Simulation summary

crystal  symmetry  theory  remark  conventional cell volume [Å³]  number of atoms in the cell
RhBiS  P213  PBEsol  doubtful: two programs disagree under PBEsol  229.1  12